First-principles data

crystal & symmetry & system & theory & result \\
\hline
AlF6O3Sb3 & R-3 & - & r²SCAN & net magnetization 0.00 μ_B/atom \\
CaNPt & P4/mmm & - & PBEsol & density 8.53 g cm⁻³; density of states at the Fermi energy 0.33 per eV per atom \\
Cs6K2O & I4/mmm & - & r2SCAN+rVV10 & volume per atom 78.3 Å³/atom \\
Ga5InN6 & R3 & +0.8% equibiaxial strain in (11-20) & GLLB-SC & conduction-band effective mass 0.14 m0 \\
Bi2OS2 & P4/nmm & - & rev-vdW-DF2 & heat of formation -0.75 eV per atom \\
AlCuNi & P3m1 & - & r²SCAN & volume per atom 12.1 Å³/atom \\
CrO6V2 & P4_2/mnm & - & PBE & elastic shear modulus 101 GPa; modulus of elasticity 253 GPa \\
Y2TlAg & Fm-3m & - & PBEsol & incompressibility 70 GPa \\
Ag3CrO4 & Amm2 & - & r2SCAN+U & volume per atom 14.7 Å³/atom \\
FeB-type HfSi & - & uniaxial ε_[100] = +1%, ε⊥ = 0 & PBE & density of states N(E) averaged over approximately EF ± 0.2 eV 0.227 states/eV per atom; total energy per atom referenced to zero strain 1.242 meV/atom; applied uniaxial stress (σ > 0 for tension) 2.353 GPa \\
O8SiSn2Ti & Immm & - & PBE & incompressibility 200 GPa \\
LaMoN3 & Pna21 & - & r²SCAN & net magnetization 0.00 μ_B/atom \\